Calculated properties

Task: estimate the DFT (r2SCAN) result for tetragonal Ba5AuZn4 in P4/mmm (remark: metallic, and in good metals electrons carry most of the heat).
Answer: ratio of bulk modulus to shear modulus 1.63, speed of sound (longitudinal) 2.82 km s⁻¹, shear-wave speed c_s 1.64 km s⁻¹, average sound velocity 1.82 km s⁻¹, Debye temperature θ_D 168 K and κ_L,min 0.33 W/m·K

Q: What does DFT (r2SCAN) give for orthorhombic Zr3Rh2PdZnIn2 in Amm2 (remark: metallic, and in good metals electrons carry most of the heat)?
A: The ratio of bulk modulus to shear modulus is 2.86, the speed of sound (longitudinal) is 4.78 km s⁻¹, the shear-wave speed c_s is 2.33 km s⁻¹, the average sound velocity is 2.62 km s⁻¹, the Debye temperature θ_D is 296 K and the κ_L,min is 0.75 W/m·K.

Q: What does DFT (r2SCAN) give for EuRuB4 in Pbam (remark: metallic, and in good metals electrons carry most of the heat)?
A: The ratio of bulk modulus to shear modulus is 1.15, the speed of sound (longitudinal) is 7.53 km s⁻¹, the shear-wave speed c_s is 4.78 km s⁻¹, the average sound velocity is 5.25 km s⁻¹, the Debye temperature θ_D is 715 K and the κ_L,min is 2.0 W/m·K.

Task: estimate the DFT (r2SCAN) result for BaSrIn2 in P4/mmm (remark: metallic, and in good metals electrons carry most of the heat).
Answer: ratio of bulk modulus to shear modulus 1.59, speed of sound (longitudinal) 3.14 km s⁻¹, shear-wave speed c_s 1.84 km s⁻¹, average sound velocity 2.04 km s⁻¹, Debye temperature θ_D 184 K and κ_L,min 0.35 W/m·K